According to DFT (r2SCAN), a random alloy of Sr1.1Ba1.9V2O8 (R-3m) has a volume of 15.2 Å³ per atom. According to DFT (r2SCAN), cubic MgHfRhZn (F-43m) has a volume of 16.5 Å³ per atom. At the DFT (r2SCAN) level, hexagonal LaFe2Al3 (P6/mmm) shows a volume of 17.9 Å³ per atom. According to DFT (r2SCAN), monoclinic La4Ga2Si5 (P2/m) has a volume of 23.5 Å³ per atom.